DFT results

crystal	space group	functional	remark	result
Na2N	Immm	optB86b-vdW	-	unit cell volume 1466 Å³; number of formula units Z 20
InTi2	P-3m1	DFT-r2SCAN	-	unit cell volume 112.0 Å³; number of formula units Z 2; volume per atom 18.66 Å³
chalcopyrite magnesium silicon arsenide	I-42d	DFT-HSE06	-	unit cell volume 373.2 Å³; number of formula units Z 4
Pt2CuAg2O6	C2/m	DFT-r2SCAN	-	unit cell volume (Z = 2) 308.2 Å³; volume per atom 14.01 Å³
MoMgCa2O6	Fm-3m	DFT-PBEsol	-	unit cell volume (40 atoms) 466.7 Å³
AgTi	P4/nmm	DFT-r2SCAN	-	unit cell volume 67.39 Å³; number of formula units Z 2
full-Heusler GaMnCo2	-	RPBE	-	unit cell volume (16 atoms) 193.3 Å³
Ir2SrB2	Fddd	PET-OMat-S (machine-learned potential)	-	unit cell volume (40 atoms) 623.7 Å³; volume per atom 15.59 Å³
NbS2	C2/m	rVV10	-	unit cell volume 119.3 Å³; number of atoms in the cell 6
wurtzite magnesia	P63mc	rigid-ion Morse (force field)	-	unit cell volume (Z = 2) 48.24 Å³; volume per atom 12.06 Å³
CdPt2Sr2	Immm	DFT-r2SCAN	-	unit cell volume (10 atoms) 249.0 Å³; volume per atom 24.90 Å³
Y3InO	Pm-3m	SG4	-	unit cell volume (Z = 1) 105.5 Å³
Cu2Cs3I5	Pnma	revTPSS	it relaxed far from the starting structure	unit cell volume 1753 Å³; number of formula units Z 4; volume per atom 43.83 Å³
PbPdF6	R-3m	SevenNet-l3i5 (machine-learned potential)	-	unit cell volume (hexagonal axes, Z = 3) 335.1 Å³; volume per atom 13.96 Å³
GaNbTiC	P63mc	DFT-HSE06	-	unit cell volume 110.5 Å³; number of formula units Z 2
Cu2CaF6	I4/mmm	r2SCAN+U	-	unit cell volume (Z = 2) 220.5 Å³